First-principles data

hexagonal lanthanum(III) oxide (shear strain of +4.5% between the [1-100] and [0001] directions) was studied in HSE06+BSE (remark: doubtful), where its ground-state direct-exciton binding energy equals 0.481 eV and its refractive index at 589 nm including excitonic effects equals 2.205. In the lab, unstrained La2O3 (P-3m1) shows a refractive index of 1.89 (at 2000 nm).
Within G0W0+BSE, C4H12Br4FeAs [F-43m, cubic] (pressure: 3 GPa) is found to have a ground-state direct-exciton binding energy of 1.750 eV, a lowest bright exciton energy of 3.535 eV and a refractive index at 589 nm including excitonic effects of 1.809.
Within HSE06+BSE, Na2LiAg3C6 [R32, rhombohedral] is found to have a ground-state direct-exciton binding energy of 0.719 eV, a lowest bright exciton energy of 3.038 eV, a reflectivity R(λ = 589 nm) of 13.73 % and an index of refraction n for 589 nm light of 2.177.
Within HSE06+BSE, Sc2In2AlN5 [R3m, rhombohedral] (pressure: 8 GPa) is found to have a ground-state direct-exciton binding energy of 0.225 eV and a refractive index at 589 nm including excitonic effects of 2.771.
C7H6IN3O4S2 [P1, triclinic] was studied in HSE06+BSE, where its ground-state direct-exciton binding energy equals 1.310 eV, its lowest bright exciton energy equals 3.233 eV and its refractive index at 589 nm including excitonic effects equals 2.034.
CaH2S2 [P-3m1] was studied in HSE06+BSE, where its ground-state direct-exciton binding energy equals 1.006 eV, its lowest bright exciton energy equals 4.127 eV and its refractive index at 589 nm including excitonic effects equals 2.041.
Within HSE06+BSE, scandium vanadate (ScVO4) [Cmcm, orthorhombic] is found to have a ground-state direct-exciton binding energy of 1.265 eV, a lowest bright exciton energy of 3.469 eV and a refractive index at 589 nm including excitonic effects of 2.148.